First-principles data

NaPb2NpO6 (space group P21/c) was studied in r2SCAN, where its unit-cell volume (20 atoms) equals 313.2 Å³ and its volume per atom equals 15.66 Å³.
Within r2SCAN, KLiGeAs2 (space group I-4m2) is found to have a cell volume V (Z = 2) of 231.0 Å³.
double perovskite ScBa2SbO6 was studied in TPSS, where its unit cell volume equals 560.7 Å³ and its number of atoms in the cell equals 40.
Within PBEsol, PbZn3S4 (space group I-42m) is found to have a unit cell volume of 357.3 Å³ and a number of atoms in the cell of 16.
Within PBEsol, Ti2NO (space group R-3m, rhombohedral) is found to have a volume of the unit cell (hexagonal axes, 12 atoms) of 114.0 Å³.
Within r²SCAN+rVV10, NbP2Se7 (space group Cmce, orthorhombic) is found to have a unit-cell volume (80 atoms) of 2081 Å³ and a volume per atom of 26.01 Å³.
ZrSnS4 (space group Cmmm) was studied in PBE, where its conventional cell volume equals 289.6 Å³, its number of atoms in the cell equals 12 and its volume per atom equals 24.14 Å³.
Within r2SCAN, HgAg2SiSSe3 (space group Cm, monoclinic) is found to have a unit-cell volume (16 atoms) of 397.1 Å³ and a volume per atom of 24.82 Å³.
SeO2 (space group P42/mbc) was studied in r2SCAN, where its conventional cell volume (24 atoms) equals 364.1 Å³ and its volume per atom equals 15.17 Å³.
Within LAK, L12 PdNi3 is found to have a conventional cell volume (Z = 1) of 50.39 Å³.
Within SevenNet-0 (machine-learned potential), vanadium tantalum niobium oxide (VTaNbO6) (space group C2/m, monoclinic) is found to have a unit cell volume (Z = 4) of 434.4 Å³.
Within SevenNet-l3i5 (machine-learned potential), RbBSe3 (space group P21/c) is found to have a volume of the unit cell of 583.5 Å³ and a number of formula units Z of 4.
InSb2Se4Br (space group C2/m, monoclinic) was studied in optB86b-vdW, where its conventional cell volume (Z = 4) equals 884.2 Å³.
Lu3NiGa2In3 (space group P-62m) was studied in PET-OMat-S (machine-learned potential), where its cell volume equals 188.2 Å³ and its number of atoms in the cell equals 9.
Within PBEsol, Sr2P2O7 (space group C2/m, monoclinic) is found to have a volume of the conventional unit cell (Z = 2) of 321.7 Å³ and a volume per atom of 14.62 Å³.
Within r2SCAN, Pt2IBr2Cl3 (space group Cc, monoclinic) is found to have a volume of the unit cell of 895.4 Å³ and a number of formula units Z of 4.
Within r²SCAN+rVV10, hafnium titanium sulfide (HfTiS4) (space group P2/m, monoclinic) is found to have a unit cell volume of 125.0 Å³ and a number of formula units Z of 1.
Within PBEsol, magnesium zinc sulfide (Mg3ZnS4) (space group R-3m, rhombohedral) is found to have a cell volume V (hexagonal axes, 24 atoms) of 407.3 Å³ and a volume per atom of 16.97 Å³.
Within r2SCAN, lithium beryllium antimonide (LiBeSb) (space group P6_3mc, hexagonal) is found to have a unit cell volume (Z = 2) of 101.5 Å³.
yttrium gold silicide (YAuSi) (space group Pnma, orthorhombic) was studied in PBEsol, where its cell volume V (12 atoms) equals 229.4 Å³.
lanthanum silver selenide (La5AgSe8) (space group I-4, tetragonal) was studied in HSE06, where its unit-cell volume equals 737.5 Å³ and its number of atoms in the cell equals 28.
Within PBE, GaSb-I is found to have a unit-cell volume (8 atoms) of 239.9 Å³.
Within r2SCAN, NaAgCO3 (space group C2/m) is found to have a volume of the conventional unit cell of 295.7 Å³, a number of atoms in the cell of 24 and a volume per atom of 12.32 Å³.
Within PBEsol, zinc-blende CdS is found to have a volume of the unit cell (8 atoms) of 197.4 Å³ and a volume per atom of 24.68 Å³.